Task: estimate the SevenNet-l3i5 (machine-learned potential) result for monoclinic BaAg2TiF8 [P2/m, no. 10].
Answer: unit cell volume 203.4 Å³, number of formula units Z 1 and volume per atom 16.95 Å³